Computed values

Within r2SCAN, τ-boride Nb2Co21B6(110) surface (top layer Co, then 4 Co) is found to have a work function of 4.66 eV.
a film of Cs(100) on TiAlN2(001) [rock salt (100)] was studied in r2SCAN+rVV10, where its work of separation equals 0.278 J/m², its shortest distance across equals 3.53 Å and its contact potential equals 0.387 eV.